Computed values

formula	space group	system	theory	d_max from Ti to its first coordination shell [angstrom]	dilatation ΔV/V [%]
Hf3Ti2In	Cmmm	at 3 GPa	DFT-r2SCAN	3.141	-2.594